DFT results

At the PBEsol level, BaPbSn₂O₆ [P4/mmm] shows a volume of the conventional unit cell of 138.4 Å³, a number of formula units Z of 1 and a volume per atom of 13.84 Å³.
According to r2SCAN, BaAg₂SiO₄ [I222] has a unit-cell volume of 235.5 Å³ and a number of formula units Z of 2.
At the HSE06 level, CdHg₂ZnS₄ [P3m1] shows a cell volume V of 194.5 Å³ and a number of formula units Z of 1.
According to r2SCAN, rock-salt MgSe [Fm-3m] has a unit cell volume (Z = 4) of 163.1 Å³.
At the PBEsol level, Zn4Sb2S [I4/mmm] shows a volume of the unit cell of 302.1 Å³, a number of atoms in the cell of 14 and a volume per atom of 21.58 Å³.
At the MACE-MPA-0 (machine-learned potential) level, Sc6GeC [P2/m] shows a unit cell volume (8 atoms) of 176.0 Å³ and a volume per atom of 22.00 Å³.
According to rMS-RPBEl, BaMoSe₃ [Pm3̄m] has a cell volume V (Z = 1) of 129.2 Å³.
At the HSE12 level, MgScTa [P3m1] shows a conventional cell volume (Z = 1) of 63.18 Å³.